formula & symmetry & method & electronic specific heat coefficient C$_{el}$/T [mJ/(mol K²)] \\
\hline
monoclinic intermetallic YCo & P2$_{1}$/m & PBEsol+DMFT & 6.630 \\
trigonal NbSnSSe$_{3}$ & P3m1 & PBEsol+DMFT & 8.652 \\